Computed values

When a Sn interstitial in O8 Sn1 Sr6 in Fm-3m is calculated with r²SCAN with HSE06 band edges (remark: further charges may be stable), the 0–0 transition energy for electron capture starting from charge state +3 is 2.31 eV, the structural relaxation energy after a defect of charge +3 captures an electron is 0.93 eV, the mean energy of the phonons coupled to electron capture by a center of charge +3 is 50 meV, the S (Huang–Rhys, lower bound) for e⁻ capture at q = +3 is 18.5, the classical electron capture barrier ΔEb (initial charge +3) is 0.51 eV and the luminescence band maximum for radiative capture of an electron by the defect with charge +3 is 1.38 eV.

We ran r²SCAN with HSE06 band edges on Fe on Al's site in Ca3Al2O6 in I4/mmm and found that its 0–0 transition energy for hole capture starting from charge state -1 is 2.79 eV, its dFC (hole capture, initial charge state -1) is 1.25 eV, its mean phonon energy of the q → q + 1 hole-capture transition with q = -1 is 62 meV, its S (Huang–Rhys, lower bound) for h⁺ capture at q = -1 is 20.2, its classical barrier for nonradiative hole capture in charge state -1 is 0.47 eV and its emission maximum assuming radiative hole capture by a center of charge -1 is 1.54 eV.

When Ba replacing Si in α-silicon nitride (6c (0.08, 0.51, 0)) is calculated with hybrid DFT (HSE06), the 0–0 transition energy for electron capture starting from charge state -1 is 3.28 eV, the structural relaxation energy after a defect of charge -1 captures an electron is 0.99 eV, the mean energy of the phonons coupled to electron capture by a center of charge -1 is 88 meV, the S (Huang–Rhys, lower bound) for e⁻ capture at q = -1 is 11.3, the classical electron capture barrier ΔEb (initial charge -1) is 1.32 eV and the luminescence band maximum for radiative capture of an electron by the defect with charge -1 is 2.29 eV.

We ran r²SCAN with HSE06 band edges on P replacing N in β-strontium cyanamide and found that its 0–0 transition energy for electron capture starting from charge state +1 is 3.35 eV, its structural relaxation energy after a defect of charge +1 captures an electron is 0.78 eV, its mean energy of the phonons coupled to electron capture by a center of charge +1 is 72 meV, its classical electron capture barrier ΔEb (initial charge +1) is 2.10 eV, its luminescence band maximum for radiative capture of an electron by the defect with charge +1 is 2.56 eV and its 300 K emission peak width (FWHM) for capture of a CBM electron by the +1 charge state is 0.60 eV.

When Al vacancy in CuAu-ordered GaAlAs2 in P-4m2 is calculated with r²SCAN with HSE06 band edges (remark: further charges may be stable), the 0–0 transition energy for hole capture starting from charge state -3 is 1.15 eV, the dFC (hole capture, initial charge state -3) is 0.12 eV, the mean phonon energy of the q → q + 1 hole-capture transition with q = -3 is 27 meV, the S (Huang–Rhys, lower bound) for h⁺ capture at q = -3 is 4.3, the classical barrier for nonradiative hole capture in charge state -3 is 2.30 eV and the emission maximum assuming radiative hole capture by a center of charge -3 is 1.03 eV.

We ran r²SCAN with HSE06 band edges on O vacancy in LaTmO3 in Pnma (site 4c at 0.45 0.25 0.62) (remark: further charges may be stable) and found that its 0–0 transition energy for hole capture starting from charge state +1 is 3.24 eV, its dFC (hole capture, initial charge state +1) is 0.92 eV, its mean phonon energy of the q → q + 1 hole-capture transition with q = +1 is 45 meV, its S (Huang–Rhys, lower bound) for h⁺ capture at q = +1 is 20.6, its classical barrier for nonradiative hole capture in charge state +1 is 1.46 eV and its emission maximum assuming radiative hole capture by a center of charge +1 is 2.32 eV.

When S replacing F in Al1 Ba3 F9 in Pnma (4c (0.36, 0.25, 0.65)) is calculated with r²SCAN with HSE06 band edges (remark: further charges may be stable), the 0–0 transition energy for electron capture starting from charge state 0 is 4.78 eV, the structural relaxation energy after a defect of charge 0 captures an electron is 1.40 eV, the mean energy of the phonons coupled to electron capture by a center of charge 0 is 36 meV, the S (Huang–Rhys, lower bound) for e⁻ capture at q = 0 is 38.6, the classical electron capture barrier ΔEb (initial charge 0) is 2.03 eV and the luminescence band maximum for radiative capture of an electron by the defect with charge 0 is 3.37 eV.

We ran r²SCAN with HSE06 band edges on Ni replacing Si in zinc blende GeSi (remark: further charges may be stable) and found that its 0–0 transition energy for hole capture starting from charge state -1 is 0.59 eV, its dFC (hole capture, initial charge state -1) is 0.13 eV, its mean phonon energy of the q → q + 1 hole-capture transition with q = -1 is 28 meV, its S (Huang–Rhys, lower bound) for h⁺ capture at q = -1 is 4.8, its classical barrier for nonradiative hole capture in charge state -1 is 0.40 eV and its emission maximum assuming radiative hole capture by a center of charge -1 is 0.46 eV.

We ran r²SCAN with HSE06 band edges on a P-site vacancy in Ge2 P2 Sr1 in P42mc and found that its 0–0 transition energy for electron capture starting from charge state +1 is 0.59 eV, its structural relaxation energy after a defect of charge +1 captures an electron is 0.25 eV, its mean energy of the phonons coupled to electron capture by a center of charge +1 is 19 meV, its S (Huang–Rhys, lower bound) for e⁻ capture at q = +1 is 13.6, its classical electron capture barrier ΔEb (initial charge +1) is 0.11 eV and its luminescence band maximum for radiative capture of an electron by the defect with charge +1 is 0.34 eV.

We ran r²SCAN with HSE06 band edges on La on Sr's site in SrCa(CO3)2 in Pmc21 (remark: further charges may be stable) and found that its 0–0 transition energy for hole capture starting from charge state -1 is 5.22 eV, its dFC (hole capture, initial charge state -1) is 1.95 eV, its mean phonon energy of the q → q + 1 hole-capture transition with q = -1 is 90 meV, its classical barrier for nonradiative hole capture in charge state -1 is 1.37 eV, its emission maximum assuming radiative hole capture by a center of charge -1 is 3.27 eV and its full width at half maximum of the emission band at 300 K for hole capture at charge -1 is 1.02 eV.

We ran r²SCAN with HSE06 band edges on a Cd-site vacancy in Cd1 Ga1 P1 S1 in R3m (remark: further charges may be stable) and found that its 0–0 transition energy for electron capture starting from charge state -1 is 0.98 eV, its structural relaxation energy after a defect of charge -1 captures an electron is 0.55 eV, its mean energy of the phonons coupled to electron capture by a center of charge -1 is 23 meV, its S (Huang–Rhys, lower bound) for e⁻ capture at q = -1 is 24.0, its classical electron capture barrier ΔEb (initial charge -1) is 0.08 eV and its luminescence band maximum for radiative capture of an electron by the defect with charge -1 is 0.43 eV.

When N on O's site in YP5O14 in C2/c (site 8f at 0.24 0.24 0.64) is calculated with r²SCAN with HSE06 band edges (remark: further charges may be stable), the 0–0 transition energy for electron capture starting from charge state 0 is 5.32 eV, the structural relaxation energy after a defect of charge 0 captures an electron is 1.17 eV, the mean energy of the phonons coupled to electron capture by a center of charge 0 is 100 meV, the S (Huang–Rhys, lower bound) for e⁻ capture at q = 0 is 11.8, the classical electron capture barrier ΔEb (initial charge 0) is 3.65 eV and the luminescence band maximum for radiative capture of an electron by the defect with charge 0 is 4.14 eV.

We ran r²SCAN+rVV10 with HSE06 band edges on interstitial H in Br7 S1 Ta3 in Cm and found that its 0–0 transition energy for electron capture starting from charge state +1 is 1.17 eV, its structural relaxation energy after a defect of charge +1 captures an electron is 0.27 eV, its luminescence band maximum for radiative capture of an electron by the defect with charge +1 is 0.90 eV and its 300 K emission peak width (FWHM) for capture of a CBM electron by the +1 charge state is 0.31 eV.

When K replacing Ba in BaAl(BO3)F2 (BABF) in P-62c is calculated with r²SCAN with HSE06 band edges (remark: further charges may be stable), the 0–0 transition energy for electron capture starting from charge state 0 is 6.58 eV, the structural relaxation energy after a defect of charge 0 captures an electron is 1.62 eV, the mean energy of the phonons coupled to electron capture by a center of charge 0 is 90 meV, the S (Huang–Rhys, lower bound) for e⁻ capture at q = 0 is 18.0, the classical electron capture barrier ΔEb (initial charge 0) is 3.79 eV and the luminescence band maximum for radiative capture of an electron by the defect with charge 0 is 4.96 eV.

We ran r²SCAN with HSE06 band edges on La replacing Ca in Al2 B2 Ca1 O7 in R-3c and found that its 0–0 transition energy for hole capture starting from charge state 0 is 5.69 eV, its dFC (hole capture, initial charge state 0) is 2.18 eV, its mean phonon energy of the q → q + 1 hole-capture transition with q = 0 is 87 meV, its classical barrier for nonradiative hole capture in charge state 0 is 1.42 eV, its emission maximum assuming radiative hole capture by a center of charge 0 is 3.52 eV and its full width at half maximum of the emission band at 300 K for hole capture at charge 0 is 1.06 eV.

We ran hybrid DFT (HSE06) on a Si-site vacancy in 8H-silicon carbide (on the 2b lattice site, (x, y, z) = (1/3, 2/3, 0.12)) and found that its 0–0 transition energy for hole capture starting from charge state +1 is 1.47 eV, its dFC (hole capture, initial charge state +1) is 0.38 eV, its emission maximum assuming radiative hole capture by a center of charge +1 is 1.09 eV and its full width at half maximum of the emission band at 300 K for hole capture at charge +1 is 0.45 eV.

When an As-site vacancy in As3 Be2 P1 Sn2 in C2 (Wyck. 2a, frac. coords. 0 0.8 0) is calculated with r²SCAN with HSE06 band edges, the 0–0 transition energy for electron capture starting from charge state +1 is 0.80 eV, the structural relaxation energy after a defect of charge +1 captures an electron is 0.20 eV, the mean energy of the phonons coupled to electron capture by a center of charge +1 is 29 meV, the S (Huang–Rhys, lower bound) for e⁻ capture at q = +1 is 7.0, the classical electron capture barrier ΔEb (initial charge +1) is 0.44 eV and the luminescence band maximum for radiative capture of an electron by the defect with charge +1 is 0.59 eV.

We ran r²SCAN with HSE06 band edges on C on N's site in BeAl2SiN4 in I-42m and found that its 0–0 transition energy for electron capture starting from charge state 0 is 2.42 eV, its structural relaxation energy after a defect of charge 0 captures an electron is 0.73 eV, its mean energy of the phonons coupled to electron capture by a center of charge 0 is 89 meV, its S (Huang–Rhys, lower bound) for e⁻ capture at q = 0 is 8.2, its classical electron capture barrier ΔEb (initial charge 0) is 0.98 eV and its luminescence band maximum for radiative capture of an electron by the defect with charge 0 is 1.69 eV.

We ran r²SCAN with HSE06 band edges on Na on Ca's site in NaCaSiO3(OH) in P21 (remark: further charges may be stable) and found that its 0–0 transition energy for electron capture starting from charge state 0 is 4.49 eV, its structural relaxation energy after a defect of charge 0 captures an electron is 1.54 eV, its mean energy of the phonons coupled to electron capture by a center of charge 0 is 114 meV, its S (Huang–Rhys, lower bound) for e⁻ capture at q = 0 is 13.5, its classical electron capture barrier ΔEb (initial charge 0) is 1.42 eV and its luminescence band maximum for radiative capture of an electron by the defect with charge 0 is 2.95 eV.

When F vacancy in rhombohedral YOF in R-3m is calculated with r²SCAN with HSE06 band edges (remark: further charges may be stable), the 0–0 transition energy for hole capture starting from charge state 0 is 5.16 eV.

We ran r²SCAN with HSE06 band edges on N replacing O in alpha-bismuth(III) oxide (crystallographic site 4e, x/a = 0.28, y/b = 0.2, z/c = 0.21) and found that its 0–0 transition energy for electron capture starting from charge state 0 is 2.41 eV, its structural relaxation energy after a defect of charge 0 captures an electron is 0.66 eV, its mean energy of the phonons coupled to electron capture by a center of charge 0 is 46 meV, its S (Huang–Rhys, lower bound) for e⁻ capture at q = 0 is 14.3, its classical electron capture barrier ΔEb (initial charge 0) is 1.17 eV and its luminescence band maximum for radiative capture of an electron by the defect with charge 0 is 1.75 eV.

We ran r²SCAN+rVV10 with HSE06 band edges on Zr replacing La in Ga1 La3 Se7 Zn1 in P63 (remark: further charges may be stable) and found that its 0–0 transition energy for hole capture starting from charge state 0 is 1.50 eV, its dFC (hole capture, initial charge state 0) is 0.27 eV, its mean phonon energy of the q → q + 1 hole-capture transition with q = 0 is 20 meV, its S (Huang–Rhys, lower bound) for h⁺ capture at q = 0 is 13.2, its classical barrier for nonradiative hole capture in charge state 0 is 1.43 eV and its emission maximum assuming radiative hole capture by a center of charge 0 is 1.23 eV.

When interstitial O in NdOCl in P4/nmm is calculated with r²SCAN with HSE06 band edges, the 0–0 transition energy for hole capture starting from charge state -1 is 3.17 eV, the dFC (hole capture, initial charge state -1) is 1.92 eV, the mean phonon energy of the q → q + 1 hole-capture transition with q = -1 is 30 meV, the S (Huang–Rhys, lower bound) for h⁺ capture at q = -1 is 63.4, the classical barrier for nonradiative hole capture in charge state -1 is 0.20 eV and the emission maximum assuming radiative hole capture by a center of charge -1 is 1.24 eV.

We ran r²SCAN with HSE06 band edges on Sm replacing Sr in N2 Si1 Sr1 in P21/c and found that its 0–0 transition energy for hole capture starting from charge state 0 is 3.10 eV, its dFC (hole capture, initial charge state 0) is 0.82 eV, its mean phonon energy of the q → q + 1 hole-capture transition with q = 0 is 58 meV, its S (Huang–Rhys, lower bound) for h⁺ capture at q = 0 is 14.2, its classical barrier for nonradiative hole capture in charge state 0 is 1.58 eV and its emission maximum assuming radiative hole capture by a center of charge 0 is 2.28 eV.

We ran r²SCAN+rVV10 with HSE06 band edges on Ho replacing Ca in Ca1 F6 Sn2 in P-1 and found that its 0–0 transition energy for hole capture starting from charge state 0 is 3.18 eV, its dFC (hole capture, initial charge state 0) is 1.24 eV, its mean phonon energy of the q → q + 1 hole-capture transition with q = 0 is 34 meV, its S (Huang–Rhys, lower bound) for h⁺ capture at q = 0 is 36.9, its classical barrier for nonradiative hole capture in charge state 0 is 0.75 eV and its emission maximum assuming radiative hole capture by a center of charge 0 is 1.93 eV.

When Ta on Zn's site in ZnTaO3F in P-1 is calculated with r²SCAN with HSE06 band edges (remark: further charges may be stable), the 0–0 transition energy for hole capture starting from charge state +1 is 4.19 eV, the dFC (hole capture, initial charge state +1) is 1.78 eV, the mean phonon energy of the q → q + 1 hole-capture transition with q = +1 is 46 meV, the emission maximum assuming radiative hole capture by a center of charge +1 is 2.42 eV and the full width at half maximum of the emission band at 300 K for hole capture at charge +1 is 0.80 eV.

When Mg replacing Ga in Al1 Ga1 O3 in Pna21 (Wyck. 4a, frac. coords. 0.18 0.84 0.19) is calculated with r²SCAN with HSE06 band edges (remark: further charges may be stable), the 0–0 transition energy for electron capture starting from charge state 0 is 3.51 eV, the structural relaxation energy after a defect of charge 0 captures an electron is 1.37 eV, the mean energy of the phonons coupled to electron capture by a center of charge 0 is 68 meV, the S (Huang–Rhys, lower bound) for e⁻ capture at q = 0 is 20.1, the classical electron capture barrier ΔEb (initial charge 0) is 0.84 eV and the luminescence band maximum for radiative capture of an electron by the defect with charge 0 is 2.14 eV.

When Cl replacing O in zircon-type scandium vanadate is calculated with hybrid DFT (HSE06) (remark: further charges may be stable), the 0–0 transition energy for hole capture starting from charge state 0 is 2.83 eV, the dFC (hole capture, initial charge state 0) is 1.13 eV, the mean phonon energy of the q → q + 1 hole-capture transition with q = 0 is 78 meV, the S (Huang–Rhys, lower bound) for h⁺ capture at q = 0 is 14.6, the classical barrier for nonradiative hole capture in charge state 0 is 0.63 eV and the emission maximum assuming radiative hole capture by a center of charge 0 is 1.69 eV.

When N on B's site in h-BN in P63/mmc is calculated with r²SCAN+rVV10 with HSE06 band edges (remark: further charges may be stable), the 0–0 transition energy for electron capture starting from charge state +1 is 3.63 eV, the structural relaxation energy after a defect of charge +1 captures an electron is 0.93 eV, the mean energy of the phonons coupled to electron capture by a center of charge +1 is 85 meV, the S (Huang–Rhys, lower bound) for e⁻ capture at q = +1 is 11.0, the classical electron capture barrier ΔEb (initial charge +1) is 1.96 eV and the luminescence band maximum for radiative capture of an electron by the defect with charge +1 is 2.70 eV.

When a Zr-site vacancy in β-zirconium nitride bromide is calculated with r²SCAN+rVV10 with HSE06 band edges, the 0–0 transition energy for hole capture starting from charge state +1 is 1.33 eV, the dFC (hole capture, initial charge state +1) is 0.75 eV, the mean phonon energy of the q → q + 1 hole-capture transition with q = +1 is 89 meV, the S (Huang–Rhys, lower bound) for h⁺ capture at q = +1 is 8.5 and the classical barrier for nonradiative hole capture in charge state +1 is 0.11 eV.

When Li replacing Mg in B2 Mg1 O5 Sr1 in P21/c is calculated with r²SCAN with HSE06 band edges (remark: further charges may be stable), the 0–0 transition energy for electron capture starting from charge state 0 is 4.72 eV, the structural relaxation energy after a defect of charge 0 captures an electron is 1.46 eV, the mean energy of the phonons coupled to electron capture by a center of charge 0 is 87 meV, the S (Huang–Rhys, lower bound) for e⁻ capture at q = 0 is 16.9, the classical electron capture barrier ΔEb (initial charge 0) is 1.82 eV and the luminescence band maximum for radiative capture of an electron by the defect with charge 0 is 3.26 eV.

We ran r²SCAN+rVV10 with HSE06 band edges on Cr replacing Y in Au1 S2 Y1 in R-3m and found that its 0–0 transition energy for hole capture starting from charge state -1 is 2.28 eV, its dFC (hole capture, initial charge state -1) is 0.54 eV, its mean phonon energy of the q → q + 1 hole-capture transition with q = -1 is 21 meV, its S (Huang–Rhys, lower bound) for h⁺ capture at q = -1 is 25.3, its classical barrier for nonradiative hole capture in charge state -1 is 1.41 eV and its emission maximum assuming radiative hole capture by a center of charge -1 is 1.74 eV.